Computed values

NiRh2Ir2 (Immm) by r²SCAN -> ρ × λ (worst axis) 8.05 ×10⁻¹⁶ Ω m², current spin polarisation P -5 %